Computed values

Formula; Space group; System; Functional; Remark; Result
NiGaSe2; P-4m2, #115; 3 GPa; PBEsol+DMFT; -; "largest long-lived d-shell local moment in the paramagnetic state 0.872 μB; instantaneous d-shell moment (maximum over sites) 1.033 μB"
SrAuScTe3; P21/m, #11; holes in the valence band; r2SCAN + spin-orbit coupling; The undoped crystal's own electrons and holes change the coefficient by 10 μV/K or more up to 10¹⁹ per cm³ at 600 K and up to 10¹⁹ at 900 K, and the second set's often at heavier doping and lower temperature too. Those values hang on the gap, and on giving electrons and holes the same relaxation time. r2SCAN usually makes a gap too narrow. HSE06 gives these bands a gap of 0.57 eV; "thermoelectric power (TEP) at 300 K with doping of 1e+18 per cubic centimetre 360 μV K⁻¹; thermoelectric power (TEP) at 300 K with doping of 1e+19 per cubic centimetre 184 μV K⁻¹; thermoelectric power (TEP) at 300 K with doping of 1e+20 per cubic centimetre 63 μV K⁻¹; thermoelectric power (TEP) at 300 K with doping of 1e+21 per cubic centimetre 19 μV K⁻¹"